TiPdPb [F-43m, no. 216], (331) slab
functional: DFT (r2SCAN)
remark: may be polar
E_surf: 1.4 J/m²

BeHfSi [P63/mmc, no. 194], (11-20) slab, 7.4 Å thin film
functional: LAK
remark: doubtful: it includes the strain energy of another functional's geometry
E_surf: 2.4 J/m²

Y2O2Te [I4/mmm], (105) surface
functional: DFT (r2SCAN)
E_surf: 0.8 J/m²

HfSe2 [P-3m1], (0001) surface
functional: r2SCAN+rVV10
E_surf: 0.2 J/m²

CoGa3 [P42/mnm, no. 136], (111) slab, without spin polarization
functional: DFT (r2SCAN)
E_surf: 1.1 J/m²

Te2SeO7 [Pmn21], (110) surface
functional: r2SCAN+D4
E_surf: 0.4 J/m²

KBaSb [F-43m, no. 216], (110) slab, 17.3 Å thin film
functional: DFT-LDA
remark: doubtful: it includes the strain energy of another functional's geometry
E_surf: 0.4 J/m²

RbBC7 [Ama2], (100) surface
functional: r2SCAN+rVV10
remark: may be polar
E_surf: 0.6 J/m²